According to vdW-DF-C09, WIn2AsO8 [Cmmm, no. 65] has a volume of the conventional unit cell (Z = 2) of 292.3 Å³.
At the r²SCAN+U level, Sr5Cr5O14 (strontium chromium oxide) [R-3m, no. 166] shows a volume of the conventional unit cell (hexagonal axes, 72 atoms) of 905.8 Å³.
At the r²SCAN+rVV10 level, chalcopyrite MgSiAs2 shows a volume of the conventional unit cell of 371.0 Å³ and a number of atoms in the cell of 16.
According to r2SCAN, Ti4GaB6 [Pmmm] has a volume of the conventional unit cell (22 atoms) of 214.3 Å³ and a volume per atom of 9.740 Å³.
At the revPBE+D3 level, CdCl2-type NiCl2 (remark: D3 may have made this false) shows a volume of the conventional unit cell (hexagonal axes) of 173.1 Å³ and a number of atoms in the cell of 9.
At the PET-OMat-S (machine-learned potential) level, intermetallic Hf5Co4Pd [P4/mmm, no. 123] shows a volume of the conventional unit cell of 162.2 Å³, a number of formula units Z of 1 and a volume per atom of 16.22 Å³.
At the r2SCAN level, Cs2RhO3 [Immm] shows a volume of the conventional unit cell of 258.8 Å³, a number of atoms in the cell of 12 and a volume per atom of 21.57 Å³.
At the MACE-MPA-0 (machine-learned potential) level, Sr2PdSe (strontium palladium selenide) [R-3m, no. 166] shows a volume of the conventional unit cell (hexagonal axes) of 377.4 Å³ and a number of atoms in the cell of 12.